| Compound | Symmetry | System | Method | Remark | Surface energy σ [J m-2] |
|---|---|---|---|---|---|
| Mg₂Ni₃Cu | No. 166 | (101̄1)-oriented surface, NSP calculation | r²SCAN | - | 1.7 |
| δ′-LiAl₃ | No. 221 | (110)-oriented surface, a half-occupied layer of LiAl termination above 2 Al | r²SCAN | - | 0.9 |
| HfMnCo₄ | No. 216 | (210)-oriented surface | r²SCAN | - | 2.6 |
| Ni₃ZnAl₂ | No. 123 | (110)-oriented surface, 8.1 Å thick | r2SCAN-L | doubtful: it includes the strain energy of another functional's geometry | 1.6 |
| β-PdBi | - | (221)-oriented surface | r²SCAN | - | 0.6 |
| molybdenum digermanide (MoGe₂) | No. 180 | (112̄1)-oriented surface | r²SCAN | - | 1.3 |
| Fe6AlGe | P4/mmm | (100) surface | r²SCAN | - | 2.1 |
| Ca₂CoIrO₆ | No. 14 | (010)-oriented surface, O termination above O, pattern: 2 of 2 that end so | r2SCAN+U | - | 1.2 |
| stillwellite-type PrGeBO5 | P31 | (10-10) surface | r2SCAN+rVV10 | - | 1.2 |
| Ni₃RhGe₂ | No. 26 | (102)-oriented surface, NSP calculation | r²SCAN | - | 1.6 |
| C₆H₆Cl₂FeN₂S₂ | No. 15 | (201)-oriented surface, H termination above H, C, C (out of CCl), Cl (out of CCl), H, S, N and FeC₂ | r2SCAN+rVV10 | - | 0.2 |
| LuNi₄As₂ | No. 136 | (301)-oriented surface, NSP calculation | r²SCAN | - | 1.6 |
| Ge3SiO8 | P3221 | (20-21) surface | r²SCAN | - | 1.3 |
| HfTa2B4 | Immm | (015) surface | r²SCAN | - | 3.3 |
| C₁₄H₁₀Li₂O₆ | No. 14 | (102̄)-oriented surface, H termination above H and 2 C | r2SCAN+rVV10 | - | 0.2 |